Calculations on In1 Pd1 Ti1 [P-62m, no. 189] with DFT (r2SCAN) (remark: doubtful) yield a unit-cell volume of 157.2 Å³, a number of formula units Z of 3 and a volume per atom of 17.46 Å³.

Calculations on lithium oxide [Fm-3m, no. 225] with DFT-PBEsol yield a unit-cell volume (12 atoms) of 96.42 Å³.

With DFT-PBE, we obtain for ordered PbSe0.5Te0.5 [Cm, no. 8] a unit-cell volume (24 atoms) of 791.7 Å³.

Calculations on HfNi2Zn [Fm-3m] with DFT (r2SCAN) yield a unit-cell volume of 217.0 Å³ and a number of atoms in the cell of 16.